Formula  Space group  Functional  Result
AuOsBr<sub>6</sub>  C2/m, no. 12  HSE06  computed least direct gap 1.31 eV
C<sub>15</sub>H<sub>11</sub>FN<sub>2</sub>O<sub>3</sub>S  P-1, no. 2  HSE06  computed least direct gap 3.45 eV; computed band gap with spin-orbit coupling 3.42 eV
CuZn2GaTe4  I-4  HSE06+D3  computed least direct gap 1.66 eV; computed band gap with spin-orbit coupling 1.37 eV; density 5.98 g/cm³; energy above competing phases 6 meV/atom
perovskite CsCaCl<sub>3</sub>  -  HSE06  computed least direct gap 7.07 eV; computed band gap with spin-orbit coupling 6.83 eV
NaSrI3  P-6  r2SCAN+rVV10  computed least direct gap 4.18 eV; computed band gap with spin-orbit coupling 3.67 eV
Pb<sub>2</sub>BiTaO<sub>6</sub>  R-3, no. 148  r2SCAN  computed least direct gap 2.31 eV; computed band gap with spin-orbit coupling 1.97 eV
ordered Hf<sub>0.5</sub>Zr<sub>0.5</sub>Cl<sub>4</sub>  I-4m2, no. 119  HSE06  computed least direct gap 3.99 eV; computed band gap with spin-orbit coupling 3.90 eV
Tl<sub>2</sub>TcI<sub>2</sub>Cl<sub>4</sub>  C2/m, no. 12  HSE06  computed least direct gap 2.19 eV